| crystal | space group | system | functional | result |
|---|---|---|---|---|
| CrMnY2O6 | No. 14 | at T = 600 K | r2SCAN+U | cubic anharmonicity of the forces at classical thermal amplitudes as a percentage of the harmonic term 19; four-phonon scattering as a percentage of all scattering of heat-carrying phonons 9; coherences' conductivity κC as a percentage of total lattice thermal conductivity 18 |
| V2MnTeO7 | No. 2 | at T = 600 K | r2SCAN+U | cubic anharmonicity of the forces at classical thermal amplitudes as a percentage of the harmonic term 21; four-phonon scattering as a percentage of all scattering of heat-carrying phonons 10; coherences' conductivity κC as a percentage of total lattice thermal conductivity 20 |
| SnSiS3 | No. 14 | at T = 300 K | r2SCAN+rVV10 | cubic anharmonicity of the forces at classical thermal amplitudes as a percentage of the harmonic term 17; four-phonon scattering as a percentage of all scattering of heat-carrying phonons 15; coherences' conductivity κC as a percentage of total lattice thermal conductivity 12 |
| Rb2CaEuSb2 | P-4m2 | at 300 K | r2SCAN+rVV10 | cubic anharmonicity of the forces at classical thermal amplitudes as a percentage of the harmonic term 22; four-phonon scattering as a percentage of all scattering of heat-carrying phonons 18; coherences' conductivity κC as a percentage of total lattice thermal conductivity 5 |
| HgMg2Te3 | No. 9 | at T = 300 K | r2SCAN+rVV10 | cubic anharmonicity of the forces at classical thermal amplitudes as a percentage of the harmonic term 25; four-phonon scattering as a percentage of all scattering of heat-carrying phonons 26 |
| B2 CoTi | No. 221 | at T = 600 K | DFT (r2SCAN) | cubic anharmonicity of the forces at classical thermal amplitudes as a percentage of the harmonic term 15; four-phonon scattering as a percentage of all scattering of heat-carrying phonons 27; coherences' conductivity κC as a percentage of total lattice thermal conductivity 1 |
| CsCaCO3F | No. 189 | at T = 300 K | DFT (r2SCAN) | cubic anharmonicity of the forces at classical thermal amplitudes as a percentage of the harmonic term 14 |
| HfH2S | R3m | at 600 K | DFT (r2SCAN) | cubic anharmonicity of the forces at classical thermal amplitudes as a percentage of the harmonic term 20; four-phonon scattering as a percentage of all scattering of heat-carrying phonons 11; coherences' conductivity κC as a percentage of total lattice thermal conductivity 2 |
| InAuS | No. 14 | at T = 600 K | DFT (r2SCAN) | cubic anharmonicity of the forces at classical thermal amplitudes as a percentage of the harmonic term 28; four-phonon scattering as a percentage of all scattering of heat-carrying phonons 17; coherences' conductivity κC as a percentage of total lattice thermal conductivity 3 |
| Sc2Se3 | No. 71 | at T = 600 K | DFT (r2SCAN) | cubic anharmonicity of the forces at classical thermal amplitudes as a percentage of the harmonic term 26; four-phonon scattering as a percentage of all scattering of heat-carrying phonons 16; coherences' conductivity κC as a percentage of total lattice thermal conductivity 6 |
| Cd2Ba2Sb3 | No. 12 | at T = 300 K | r2SCAN+rVV10 | cubic anharmonicity of the forces at classical thermal amplitudes as a percentage of the harmonic term 23; four-phonon scattering as a percentage of all scattering of heat-carrying phonons 6; coherences' conductivity κC as a percentage of total lattice thermal conductivity 9 |
| orthorhombic Nb2CuO6 | - | at T = 600 K | DFT (r2SCAN) | cubic anharmonicity of the forces at classical thermal amplitudes as a percentage of the harmonic term 21; four-phonon scattering as a percentage of all scattering of heat-carrying phonons 14; coherences' conductivity κC as a percentage of total lattice thermal conductivity 33 |
| Sm2ReO5 | P4/n | at 600 K | DFT (r2SCAN) | cubic anharmonicity of the forces at classical thermal amplitudes as a percentage of the harmonic term 21; four-phonon scattering as a percentage of all scattering of heat-carrying phonons 9; coherences' conductivity κC as a percentage of total lattice thermal conductivity 25 |
| CsAuPSeS2 | C2/m | at 600 K | r2SCAN+rVV10 | cubic anharmonicity of the forces at classical thermal amplitudes as a percentage of the harmonic term 27; four-phonon scattering as a percentage of all scattering of heat-carrying phonons 17; coherences' conductivity κC as a percentage of total lattice thermal conductivity 21 |
| MnSrSi2O6 | No. 15 | at T = 600 K | r2SCAN+U | cubic anharmonicity of the forces at classical thermal amplitudes as a percentage of the harmonic term 20; four-phonon scattering as a percentage of all scattering of heat-carrying phonons 15; coherences' conductivity κC as a percentage of total lattice thermal conductivity 26 |
| Al3O3N | Pnma | at 300 K | DFT (r2SCAN) | cubic anharmonicity of the forces at classical thermal amplitudes as a percentage of the harmonic term 11; four-phonon scattering as a percentage of all scattering of heat-carrying phonons 2; coherences' conductivity κC as a percentage of total lattice thermal conductivity 2 |
| Ca3MgSn2 | Ibam | at 300 K | DFT (r2SCAN) | cubic anharmonicity of the forces at classical thermal amplitudes as a percentage of the harmonic term 19; four-phonon scattering as a percentage of all scattering of heat-carrying phonons 8; coherences' conductivity κC as a percentage of total lattice thermal conductivity 7 |
| BaTm2ZnO5 | Pnma | at 300 K | DFT (r2SCAN) | cubic anharmonicity of the forces at classical thermal amplitudes as a percentage of the harmonic term 14; four-phonon scattering as a percentage of all scattering of heat-carrying phonons 5; coherences' conductivity κC as a percentage of total lattice thermal conductivity 12 |
| RbInSe2O8 | No. 148 | at T = 300 K | DFT (r2SCAN) | cubic anharmonicity of the forces at classical thermal amplitudes as a percentage of the harmonic term 16 |
| HfTeO5 | No. 15 | at T = 300 K | DFT (r2SCAN) | cubic anharmonicity of the forces at classical thermal amplitudes as a percentage of the harmonic term 12; four-phonon scattering as a percentage of all scattering of heat-carrying phonons 6; coherences' conductivity κC as a percentage of total lattice thermal conductivity 4 |
| Zr5Si4 | No. 92 | at T = 600 K | DFT (r2SCAN) | cubic anharmonicity of the forces at classical thermal amplitudes as a percentage of the harmonic term 18; four-phonon scattering as a percentage of all scattering of heat-carrying phonons 6; coherences' conductivity κC as a percentage of total lattice thermal conductivity 7 |
| SrTiTeO6 | P-31c | at 300 K | DFT (r2SCAN) | cubic anharmonicity of the forces at classical thermal amplitudes as a percentage of the harmonic term 14; four-phonon scattering as a percentage of all scattering of heat-carrying phonons 5; coherences' conductivity κC as a percentage of total lattice thermal conductivity 5 |
| Sc4N2Se3 | No. 12 | at T = 600 K | DFT (r2SCAN) | cubic anharmonicity of the forces at classical thermal amplitudes as a percentage of the harmonic term 21; four-phonon scattering as a percentage of all scattering of heat-carrying phonons 18; coherences' conductivity κC as a percentage of total lattice thermal conductivity 11 |
| Nb2Bi2SrO9 | No. 36 | at T = 300 K | DFT (r2SCAN) | cubic anharmonicity of the forces at classical thermal amplitudes as a percentage of the harmonic term 15; four-phonon scattering as a percentage of all scattering of heat-carrying phonons 15; coherences' conductivity κC as a percentage of total lattice thermal conductivity 53 |